{"compound": "SrSnVO5", "space_group": "C2/c", "method": "r²SCAN+U", "mean atomic volume [Å3/atom]": 14}
{"compound": "Ba2Mg3AuSn4", "space_group": "P-4m2", "method": "DFT (r2SCAN)", "density of states at the Fermi energy including spin-orbit interaction [per eV per atom]": 0.31}
{"compound": "Ba2PuPoO6", "space_group": "C2/m", "method": "DFT (r2SCAN)", "E_form [eV/atom]": -2.6}
{"compound": "BaRh2GeP", "space_group": "I4mm", "method": "DFT (r2SCAN)", "single-crystal elastic constant C11 [GPa]": 173, "single-crystal elastic constant C12 [GPa]": 69.2, "single-crystal elastic constant C13 [GPa]": 52.1, "single-crystal elastic constant C33 [GPa]": 101, "single-crystal elastic constant C44 [GPa]": 35.5, "single-crystal elastic constant C66 [GPa]": 88.9}
{"compound": "ZrO2 glass", "system": "H atom occupying an O site (HO), mean over sites", "method": "hybrid DFT (HSE06)", "remark": "this method failed its lab check; a learned potential made the glass; the carrier often lies away from the defect", "charge-state transition level (1+/1-) referenced to the VBM [eV]": 4.63, "charge-state transition level (1+/1-) under the CBM [eV]": 0.58}
{"compound": "Li2Cu2O(SO4)2", "space_group": "P42", "method": "r²SCAN shifted to the HSE06 gap", "direct optical absorption onset E_onset at 1 μm⁻¹ [eV]": 3.91, "calculated absorption onset energy minus bandgap [eV]": 0.31, "direct optical absorption onset E_onset at 10 μm⁻¹ [eV]": 4.14, "absorption coefficient at 589 nm from direct transitions [per μm]": 0.00, "ideal PCE at 0.5 μm absorber thickness (direct transitions only) [%]": 0.2}
{"compound": "BaZnO2", "space_group": "P3121", "system": "+1% uniaxial strain along [0001]", "method": "WC", "calculated electronic band gap [eV]": 2.4}
{"compound": "HfTa3C4", "space_group": "Pm-3m", "method": "DFT (r2SCAN)", "temperature coefficient of resistance (TCR) at room temperature [% per K]": 0.40, "specific electrical resistance at 77 K [μΩ cm]": 3.2, "8 nm wire resistivity at room temperature along the best of three axes [μΩ cm]": 26, "current-weighted electron mean free path at room temperature [nm]": 4.5, "Drude relaxation time at room temperature [fs]": 4.5, "electronic thermal conductivity from the Wiedemann–Franz law at room temperature [W m⁻¹ K⁻¹]": 37}
{"compound": "YSc2InN4", "space_group": "I-4m2", "system": "-1.6% biaxial strain in the (001) plane", "method": "hybrid DFT (HSE06)", "calculated smallest valence-to-conduction band gap at the same k-point [eV]": 1.829}
{"compound": "Na2AmO2(BO3)", "space_group": "Cmcm", "method": "DFT (r2SCAN)", "absolute local spin moment on Am including SOC [μB]": 3.31}
{"compound": "YCuSc4S8", "space_group": "R3m", "method": "DFT (r2SCAN)", "calculated E_g (direct) [eV]": 1.25}
{"compound": "Li12AgTi5Si6O29", "space_group": "Cm", "method": "DFT (r2SCAN)", "remark": "the magnetic order is undecided", "maximum local moment m_max [μB]": 0.43, "spontaneous magnetization [T]": 0.02, "FM stabilisation energy against the most favourable competing order [meV per magnetic atom]": -1}
{"compound": "P4/mbm Nb3Si2(110) on P-3m1 MgCl2(0001)", "method": "r²SCAN+rVV10 with HSE06 band edges", "remark": "this method failed a lab check: a barrier's change between two metals on one substrate", "n-type Schottky barrier [eV]": 1.99, "p-type Schottky barrier [eV]": 5.02}
{"compound": "MnPd3Zn2", "space_group": "Cmmm", "method": "DFT (r2SCAN)", "mean Bader effective charge Q_B of Mn [e]": 0.85, "mean Bader effective charge Q_B of Pd [e]": -0.57, "mean Bader effective charge Q_B of Zn [e]": 0.43}
{"compound": "CsCaCuF6", "space_group": "Imma", "method": "r²SCAN shifted to the HSE06 gap", "n(0)": 1.59, "ε_inf": 2.52, "real refractive index (589 nm)": 1.63, "long-wavelength birefringence": 0.089, "birefringence at 589 nm": 0.120, "ν_d": 18}
{"compound": "Y6NSe3S2", "space_group": "C2/m", "method": "DFT (r2SCAN)", "Bader volume averaged over Y sites [Å^3]": 15.5, "Bader volume averaged over N sites [Å^3]": 18.5, "Bader volume averaged over Se sites [Å^3]": 31.0, "Bader volume averaged over S sites [Å^3]": 26.3}